Simulation summary

C₇H₅As (space group Pc) / HSE06+D3 / lattice constant b: 5.731 Å / c: 14.44 Å / ρ: 1.625 g/cc / average distance from each atom to its closest neighbor: 1.172 Å / angle β between the conventional lattice vectors a and c: 96.84 deg